CaEu2AsBr3 (space group P4/mmm) | r²SCAN+rVV10 | Eu magnetic moment: 6.85 Bohr magnetons | As magnetic moment: -0.08 Bohr magnetons
Sr2MgTeO6 (space group C2/m) | DFT (PBEsol) | lowest zone-center optical phonon frequency (negative if imaginary): 50.32 cm-1
Bi(SO3)F (space group P2_1/m), positive charge carriers (holes) | HSE06+SOC | Seebeck coefficient at 900 K and a carrier concentration of 1e+18 cm⁻³: 768 μV K⁻¹ | Seebeck coefficient at 900 K and a carrier concentration of 1e+19 cm⁻³: 569 μV K⁻¹ | Seebeck coefficient at 900 K and a carrier concentration of 1e+20 cm⁻³: 371 μV K⁻¹ | Seebeck coefficient at 900 K and a carrier concentration of 1e+21 cm⁻³: 176 μV K⁻¹
ZnMnSn2O6 (space group R3) | r²SCAN+SOC | magneto-crystalline anisotropy energy density K_MCA: 0.027 MJ/m³ | magneto-crystalline anisotropy energy E_MCA: 0.020 meV per magnetic atom
Hg2SnGeSb3P (space group P1), on the lattice of Hg2SnGeAs3P | DFT (PBEsol) | D(E) averaged from about 0.2 eV below to about 0.2 eV above EF: 0.078 states/eV per atom
Hf2AgZn3 (space group Fmmm) | DFT (r2SCAN) | resistivity–mean free path product along the worst axis: 20.3 ×10⁻¹⁶ Ω m²
CoMn2V3(PO4)6 (space group P1) | r²SCAN+U | d(log moment)/d(log volume): 0.14 | bulk modulus of elasticity: 133 GPa
CsAgPo (space group P4/nmm) | rSCAN | electron effective mass: 0.12 m_e
CeZnGe (space group P6_3/mmc) | DFT (PBEsol) | C13: 47.57 GPa | C33: 94.76 GPa | C44: 73.70 GPa | largest local magnetic moment (spin contribution): 0.561 Bohr magnetons | Hill-averaged Poisson ratio: 0.185 | aggregate compressional wave velocity VP: 4.658 km/s
ZnAl2Se3S (space group P1) | DFT (r2SCAN) | maximum TSM electromechanical coupling k²: 0.4 % | largest effective transverse piezoelectric coefficient of a clamped film: 0.12 C/m2 | largest piezoelectric energy harvesting (PEH) figure of merit: 0.19 GPa
Ti4RhPd (space group P4/mmm), -2% biaxial strain in the (001) plane | DFT (r2SCAN) | cell length a: 3.002 Å | cell parameter along the c axis: 10.28 Å | density: 7.185 g/cm³ | mean nearest-neighbor separation: 2.704 Å | smallest first-neighbour distance of palladium: 2.740 Å | maximum distance from Pd to its first-shell neighbors: 3.521 Å
Li3Ni2 (space group R-3m) | DFT (PBEsol) | G-modulus: 30 GPa | E: 75 GPa
Nd2NiO4 (space group I4/mmm) | r²SCAN+U (remark: 4f levels left out) | hull distance: 46 meV/atom | density: 7.56 g/cm³ | total mag. moment w/o 4f contribution: 0.00 μB per formula unit
1L-GaS/1L-PtSe2 | r²SCAN+rVV10 with HSE06 band edges (remark: this method failed a lab check: barrier for holes) | valence band offset (PtSe2 relative to GaS): 0.990 eV
C12H14CuN4O4 (space group Fdd2) | r²SCAN+rVV10 | E(VB) − E(VB−1) in the spin channel of the valence-band maximum: 0.62 eV
potassium Kurrol's salt (KPO3) (space group P21/c) | hybrid DFT (HSE06) | calculated band-gap energy: 7.02 eV